Computed values

trigonal LiAgAl (P3m1, trigonal) by r2SCAN => states at the Fermi level per eV per atom of its element (Ag 4d) 0.042, states at the Fermi level per eV per atom of its element (Al 3p) 0.38
MoPo2 (P63/mmc), temperature: 600, bands: hse06, carriers: electrons, doping: 19 by AMSET without the carriers' screening of phonons (r2SCAN's bands fitted to HSE06's, with spin-orbit coupling) => Seebeck coefficient with 10¹⁹ electrons per cm³ at 600 K by AMSET -493 μV/K, peak power factor with electrons at 600 K by AMSET 98.8 μW/(cm K²), peak power factor with electrons at 600 K by AMSET along the best axis 110.3 μW/(cm K²), ratio of the best axis's peak power factor with electrons at 600 K by AMSET to the worst axis's at that doping 1.5, peak figure of merit with electrons at 600 K for an assumed lattice 2.89
perovskite DyVO₃ by r2SCAN+U and HSE06 => strongest infrared line 456 cm-1, strongest infrared line's intensity 860 km/mol, total infrared intensity 4539 km/mol
orthorhombic Bi₂CoSbO₈ (Cmmm, orthorhombic) by r2SCAN+U => net moment 0.0 μB per atom
trigonal KTlNbCl₆ (P3̄1c, trigonal) by HSE06 => computed band gap 1.5 eV
tetragonal CaCu₂AlS₄ (I4̄2m, tetragonal), point defect Ga_Al, substituted fraction x = 1/4 by PBEsol => density of states within about 0.4 eV of the Fermi level 0.326 states/eV per atom
hexagonal AlRhZrO₅ (P6₃mc, hexagonal) by r2SCAN => computed least direct gap 2.25 eV
trigonal BiGaSeO₆ (P3̄1c, trigonal), absolute temperature 600 K by r2SCAN => lattice thermal conductivity 2.8 W/(m K), isotopically pure lattice thermal conductivity 2.8 W/(m K), lattice thermal conductivity in 100 nm grains 2.4 W/(m K), lattice thermal diffusivity 0.87 mm²/s, isochoric heat capacity 3.17 MJ/(m³ K), heat capacity weighted anharmonic linewidth percent of frequency 4.0
trigonal Fr₃Ce(PO₄)₂ (P3̄m1, trigonal) by r2SCAN+U => volume 19 Å³ per atom
cubic La₃Rh₄Ga₄ (I4̄3m, cubic) by r2SCAN => unscreened plasma energy of free electrons 3.11 eV, lowest plasmon 12.66 eV, sunlight absorbed by an opaque piece 46 %, daylight through a 10 nm film 26 %, mean interband ε2 from 800 to 2500 nm 31
tetragonal Ti₂CoGa₂ (I4₁/amd, tetragonal) by r2SCAN => magnetisation 0.097 T, spin polarisation at Fermi level 23 %
tetragonal ordered InAs₀.₅P₀.₅ (P4̄m2, tetragonal) by r2SCAN+rVV10 => rms displacement at 298 K (In, c) 0.107 Å, rms displacement at 298 K (In, perpendicular to c) 0.106 Å, rms displacement at 298 K (As, c) 0.098 Å, rms displacement at 298 K (As, perpendicular to c) 0.100 Å, rms displacement at 298 K (P, c) 0.100 Å, rms displacement at 298 K (P, perpendicular to c) 0.098 Å
ScCo6Si6 (P6/mmm) by r2SCAN => field gradient Vzz (Sc) -1.36 ×10²¹ V/m², field gradient's asymmetry (Sc) 0.00, quadrupole coupling size (Sc) 7.26 MHz, highest NQR line (Sc) 1.56 MHz, field gradient Vzz (Co) -3.05 ×10²¹ V/m², field gradient's asymmetry (Co) 0.29
tetragonal LiMnVF₆ (P4₂nm, tetragonal) by r2SCAN+U (remark: without LO-TO splitting) => top optical phonon 604 cm⁻¹
monoclinic CuInTeS (Cc, monoclinic) by r2SCAN+rVV10 shifted to the HSE06 gap => computed onset above band gap 0.04 eV, onset of direct absorption at 10 per μm 2.08 eV, direct absorption at 589 nm 10 per μm, efficiency of an ideal solar cell 0.5 μm thick by direct absorption 31.3 %
zinc-blende GaAs (F4̄3m, cubic), nearest-neighbor Be_Ga–Si_As pair by r2SCAN => lowest energy found relative to the nearest pair (charge -2, 4.7 Å apart) -0.35 eV